First-principles data

compound, symmetry, functional, D(E_F) [per eV per atom]
TlAgUSe4, P-1, r2SCAN+rVV10, 0.16
Y6MgCu2, Immm, r2SCAN meta-GGA, 0.84
Pd3Au2Zn2, C2/m, r2SCAN meta-GGA, 0.35
ZrTiB4, Immm, r2SCAN meta-GGA, 0.11
La2Mn2C3, C2/m, r2SCAN meta-GGA, 0.44
YCd3, Cmcm, r2SCAN meta-GGA, 0.46
TaNb2Pd, P4mm, r2SCAN meta-GGA, 1.00
In4Sn3Bi2, C2/m, r2SCAN+rVV10, 0.48
Y6Bi3SbSe2, C2/m, r2SCAN+rVV10, 0.31
Fe3GaAs, P-6m2, r2SCAN meta-GGA, 0.50
Ce2ReAl3, P63/mmc, r2SCAN meta-GGA, 0.72
Ti3Nb2Mn, P2_1/m, r2SCAN meta-GGA, 1.08